Simulation summary

## HgCdTeS (R3m), electrons
HSE06 with spin–orbit coupling results
highest power factor over relaxation time (600 K): 2.6 ×10¹⁰ W/(m K² s)
highest power factor over relaxation time (900 K): 5.4 ×10¹⁰ W/(m K² s)

## SnGe₂Si₃N₈ (#166)
vdW-DF3-opt1 results
electron effective mass: 0.27 m_e

## AlSb2Se2Cl4 (P-1), 121Sb Mössbauer spectrum
r²SCAN+rVV10 results
mean isomer shift against InSb: -5.60 mm/s

## amorphous silicon strontium aluminum oxide (Si₀.₅₇Sr₀.₂₄Al₀.₁₉O₁.₆₆₅)
r²SCAN+rVV10 results
remark: a learned potential made the glass; this method failed its lab check; its conductivities tend to be low
Allen-Feldman thermal conductivity (600 K): 0.887 W/(m K)